Calculated properties

| Formula | Symmetry | Theory | Plasma frequency [eV] | Rms Fermi velocity [×10⁵ m/s] | Resistivity times mean free path [×10⁻¹⁶ Ω m²] | Lowest plasma frequency [eV] | Highest plasma frequency [eV] | Resistivity times mean free path along best axis [×10⁻¹⁶ Ω m²] |
|---|---|---|---|---|---|---|---|---|
| AgIrSc₃ | #63 | r2SCAN | 3.28 | 3.75 | 18.1 | 2.24 | 3.76 | 14.2 |